{"formula": "Mg₂GeO₄ (magnesium orthogermanate)", "sg": "Fd3̄m, no. 227", "case": "-1.5% uniaxial strain along [001]", "xc": "HSE06", "calculated direct band gap [eV]": 5.296, "strain energy Es [meV per atom]": 1.599, "longitudinal stress in uniaxial tension (+) or compression (−) [GPa]": -3.397, "experimental value": "Mg2GeO4 (spinel, Fd-3m): optical gap 5.1 eV (film, spectroscopic ellipsometry)"}
{"formula": "AuIn3Sb2Te2", "sg": "P-4m2", "xc": "r2SCAN0", "calculated direct band gap [eV]": 0.818}
{"formula": "HgAg₂SiS₂Se₂", "sg": "C2, no. 5", "xc": "HSE06", "calculated direct band gap [eV]": 1.433}
{"formula": "ZnSiPSb", "sg": "Cc, no. 9", "case": "+0.75% biaxial strain in the (001) plane", "xc": "HISS+SOC", "calculated direct band gap [eV]": 1.551}